First-principles data

## Ru5Pt3 (space group Amm2)
BEEF-vdW results
volume of the conventional unit cell: 234.0 Å³
number of atoms in the cell: 16

## Mo6CuAg (space group Pm-3, no. 200)
HSE06 results
unit cell volume: 120.4 Å³
number of formula units Z: 1
volume per atom: 15.05 Å³

## W2Al (space group P4_2/mnm, no. 136)
PBE results
cell volume V: 462.2 Å³
number of atoms in the cell: 30

## CoNi3Ge2Si2 (space group P4mm)
PET-OMat-S (machine-learned potential) results
unit cell volume: 98.62 Å³
number of formula units Z: 1

## TiNi3 (space group Pmmn, no. 59)
PET-OMat-S (machine-learned potential) results
unit cell volume: 94.00 Å³
number of formula units Z: 2

## CaGd2O4 (space group Fd-3m, no. 227)
r²SCAN results
unit cell volume: 922.3 Å³
number of formula units Z: 8

## Ba3SrSc2Nb2O11 (space group P4/mmm, no. 123)
r²SCAN results
unit cell volume (Z = 1): 270.9 Å³

## ZrTe2 (space group Fd-3m)
r²SCAN results
cell volume V (48 atoms): 1558 Å³

## Sn3S2Se4 (space group R3, no. 146)
PET-MAD-S 1.6+D3(BJ) (machine-learned potential) results
volume of the unit cell (hexagonal axes, Z = 3): 674.4 Å³
volume per atom: 24.98 Å³

## La2Ac3Ni2Pd2In (space group P2/m, no. 10)
r²SCAN results
cell volume V (Z = 1): 269.3 Å³

## La2ZnMoO6 (space group R-3, no. 148)
MACE-MPA-0 (machine-learned potential) results
unit cell volume (hexagonal axes, Z = 3): 393.0 Å³
volume per atom: 13.10 Å³

## ferruccite (NaBF4) (space group Cmcm, no. 63)
rev-vdW-DF2 results
conventional cell volume (Z = 4): 288.2 Å³

## RuPtCuAl (space group Pmmm, no. 47)
PBEsol results
unit-cell volume (Z = 1): 52.72 Å³
volume per atom: 13.18 Å³

## V3B2 (space group P4/mbm, no. 127)
PET-MAD-S 1.6 (machine-learned potential) results
unit-cell volume: 98.03 Å³
number of formula units Z: 2

## tetragonal BaNi2P4
r²SCAN results
volume of the conventional unit cell (14 atoms): 244.9 Å³

## HfSeH2 (space group R3m, no. 160)
PET-OMAD-S (machine-learned potential) results
conventional cell volume (hexagonal axes, 12 atoms): 139.1 Å³

## Ga2Al4N3P3 (space group P3m1, no. 156)
rev-vdW-DF2 results
cell volume (Z = 1): 183.8 Å³
volume per atom: 15.31 Å³

## zinc-blende InSb (space group F-43m)
PBEsol results
volume of the unit cell: 277.1 Å³
number of atoms in the cell: 8

## NiPtAu2 (space group P2/m, no. 10)
r²SCAN results
unit cell volume (Z = 1): 61.93 Å³

## Pb2UP2O10 (space group C2/m, no. 12)
HSE06 results
remark: doubtful: it relaxed to a cell whose proportions differ from the given one's by over 8%
volume of the conventional unit cell: 517.6 Å³
number of atoms in the cell: 30

## Ta3V (space group P2/m, no. 10)
PET-OMAD-S (machine-learned potential) results
cell volume V: 66.45 Å³
number of formula units Z: 1
volume per atom: 16.61 Å³

## GeSe2 (space group Pbcn, no. 60)
rSCAN results
unit cell volume (12 atoms): 295.4 Å³

## In2Ga2Al3As7 (space group I-4m2, no. 119)
PET-OMAD-S (machine-learned potential) results
cell volume (28 atoms): 679.9 Å³

## Ca4AsSe2Cl (space group I4/mmm)
PBEsol results
unit cell volume (Z = 2): 404.0 Å³
volume per atom: 25.25 Å³

## NbWC2 (space group R-3m, no. 166)
PBEsol results
unit cell volume (hexagonal axes): 127.3 Å³
number of formula units Z: 3

## Ag2GeS3 (space group Cmc2_1, no. 36)
MS2 results
cell volume: 529.7 Å³
number of formula units Z: 4
volume per atom: 22.07 Å³

## Na3HF2 (space group C2/m, no. 12)
PET-OMAD-S (machine-learned potential) results
unit-cell volume (Z = 4): 308.6 Å³

## WMo3S2Te6 (space group Imm2, no. 44)
rev-vdW-DF2 results
unit cell volume (24 atoms): 569.9 Å³

## B2 ScRu (space group Pm-3m)
r²SCAN+D3 results
conventional cell volume: 32.02 Å³
number of atoms in the cell: 2

## Sc3InO (space group Pm-3m)
r²SCAN+rVV10 results
unit cell volume (5 atoms): 86.25 Å³

## V2MoRuN2 (space group C2, no. 5)
HSE06 results
conventional cell volume (Z = 2): 129.3 Å³

## Ba4InO (space group Cmcm)
r²SCAN+rVV10 results
cell volume: 875.8 Å³
number of atoms in the cell: 24